[HSE] Sr2Mg5Ga3 (Amm2) (remark: doubtful: the cell and its end members may not have kept one structure): formation energy referenced to the I4/mmm phases of SrGa4 and SrMg4 = -95.78 meV atom⁻¹